Calculated properties

With r2SCAN meta-GGA, we obtain for AgRh2Mg8 in C2/m a 400–700 nm absorption cross section per volume of a sphere in water in the small-particle limit of 18 μm²/μm³ and a 700–1350 nm absorption cross section per volume of a sphere in water in the small-particle limit of 4.9 μm²/μm³.